1. Ta6Nb5Sb [Immm]: DFT-r2SCAN ρλ figure of merit along the worst transport axis 14.3 ×10⁻¹⁶ Ω m²
2. Pt₂La₄I₃ [P3̄m1, No. 164]: r²SCAN+rVV10 unscreened Drude plasma energy 1.98 eV, smallest principal Drude plasma energy ħω_p 0.44 eV, energy of the lowest plasmon mode 10.33 eV, solar absorptivity of the opaque material 64 %, luminous transmittance of a 10 nm thick film 62 %, hyperbolic window width 0.00 eV
3. Ag2CdGeS4 [I-42m], electrons: r²SCAN + SOC peak relaxation-time-normalized power factor at 300 K 1.6 ×10¹⁰ W/(m K² s), peak relaxation-time-normalized power factor at 600 K 4.3 ×10¹⁰ W/(m K² s), peak relaxation-time-normalized power factor at 900 K 7.8 ×10¹⁰ W/(m K² s)
4. Be(0001) deposited on OsB₂(110): r²SCAN+rVV10 ideal work of separation 3.70 J/m², W_ad (capped at 2γ_metal) 3.70 J/m², angle of contact 31 deg, interface distance d_int 1.55 Å
5. Ag₇Se [Fm3̄m, No. 225]: DFT-r2SCAN nearest-neighbour Ag–Ag distance 2.93 Å, nearest-neighbour Ag–Se distance 2.93 Å
6. Ti₆GeTe₂ [P6̄2m, No. 189]: DFT-r2SCAN CIELAB lightness 80, a* coordinate in CIELAB color space -1, yellowness (b*) 8, CIELAB chroma C* 8
7. Pb₃BaS₄ [Cmmm, No. 65]: r²SCAN+rVV10 nearest-neighbour Pb–S distance 2.97 Å, nearest-neighbour Ba–S distance 3.08 Å
8. BaSb₂ [P2₁/m, No. 11], conduction electrons: r²SCAN + SOC (remark: The undoped crystal's own electrons and holes change the coefficient by 10 μV/K or more up to 10²⁰ per cm³ at 300 K, up to 10²⁰ at 600 K and up to 10²¹ at 900 K, and the second set's often at heavier doping and lower temperature too. Those values hang on the overlap, and on giving electrons and holes the same relaxation time. r2SCAN can close a real gap) 300 K Seebeck coefficient when doped to 1e+18 carriers per cubic centimeter -32 μV K⁻¹, 300 K Seebeck coefficient when doped to 1e+19 carriers per cubic centimeter -36 μV K⁻¹, 300 K Seebeck coefficient when doped to 1e+20 carriers per cubic centimeter -61 μV K⁻¹, 300 K Seebeck coefficient when doped to 1e+21 carriers per cubic centimeter -41 μV K⁻¹
9. CH₆F₆N₃P [R3̄m, No. 166]: r²SCAN+rVV10 principal EFG component V_zz at the N site -9.01 ×10²¹ V/m², nitrogen electric field gradient (EFG) asymmetry parameter 0.27, N quadrupolar coupling magnitude 4.45 MHz, highest ν_NQR(N) 3.65 MHz
10. Mg₃La₂SiP₆ [Pnma, No. 62]: DFT-r2SCAN volume per atom 21.1 A^3/atom
11. Cu₂HgSiSe₄(010) covered by Ni₃Sn₄(100): r²SCAN+rVV10 shortest interfacial contact distance 2.25 Å, interfacial dipole -0.54 eV
12. Pd8PtIn2 [C2/m]: DFT-r2SCAN 4d orbital population per Pd atom (occupied states) 9.3, band center ε_4d − E_F of occupied Pd states -2.53 eV, 5d orbital population per Pt atom (occupied states) 9.0, band center ε_5d − E_F of occupied Pt states -2.64 eV, 5s orbital population per In atom (occupied states) 1.0, band center ε_5s − E_F of occupied In states -6.42 eV
13. Ta [Im3̄m, No. 229]: revPBE+D3 B_0 210 GPa [lab value: bulk modulus 200 GPa (298 K, isothermal)]
14. alpha-Mn2V2O7 [P-1]: r²SCAN+U B_0 85 GPa
15. BaFeTe3 [Pca21]: DFT-r2SCAN volume per atom 33.1 A^3/atom
16. TaTiN [Pmn2₁, No. 31]: DFT-r2SCAN heat of formation -1.27 eV atom⁻¹